Q: What does r²SCAN+D4 give for Ge3Sb2Se3 (Pm-3m)?
A: The magnetic moment is 0.00 μB per formula unit.

Q: What does PBEsol give for PbVO3 (P4mm) (remark: other calculations of this phase find no net moment)?
A: The magnetic moment is 1.0 μB per formula unit.

Task: estimate the r2SCAN result for ZrReSi (P4/nmm) (remark: the magnetic order is undecided).
Answer: magnetic moment 0.29 μB per formula unit

Task: estimate the HSE06 result for Pr2O2Te (I4/mmm) (remark: 4f moments left out).
Answer: magnetic moment 0.00 μB per formula unit

Q: What does r²SCAN+rVV10 give for K2MgSiS4 (I-42m)?
A: The magnetic moment is 0.00 μB per formula unit.

Q: What does PBEsol give for BaMg2Se3 (Cmc21)?
A: The magnetic moment is 0.00 μB per formula unit.

Task: estimate the r2SCAN result for TiCuZn6 (Amm2).
Answer: magnetic moment 0.00 μB per formula unit

Task: estimate the HSE06 result for Ba2GaNbN4 (Cmc21).
Answer: magnetic moment 0.00 μB per formula unit